Simulation summary

formula & space group & system & method & lowest optical phonon at the zone centre (negative if imaginary) [cm⁻¹] \\
\hline
TiBi2Sb & Cmc21 & - & PBEsol & 40.30 \\
OsP4 & C2221 & on the lattice of FeP4 & PBEsol & 135.4 \\
Ba2Mg6PbSi2 & Cm & - & SevenNet-l3i5 (machine-learned potential) & 41.40 \\
ZnBr3 & C2 & - & WC & 30.05 \\